{"formula": "AgF₁₂Os₂", "sg": "P-1, #2", "xc": "r2SCAN+rVV10", "resistivity times mean free path along worst axis [×10⁻¹⁶ Ω m²]": 402, "spin polarisation of current [%]": 100}
{"formula": "CeGeMn", "sg": "P4/nmm, #129", "xc": "r2SCAN", "resistivity times mean free path along worst axis [×10⁻¹⁶ Ω m²]": 117}
{"formula": "C₄ScTaZr₂", "sg": "P2/m, #10", "xc": "r2SCAN", "resistivity times mean free path along worst axis [×10⁻¹⁶ Ω m²]": 29.6}
{"formula": "Ni₂Rh₂W", "sg": "C2/m, #12", "xc": "r2SCAN", "resistivity times mean free path along worst axis [×10⁻¹⁶ Ω m²]": 10.5, "spin polarisation of current [%]": 15}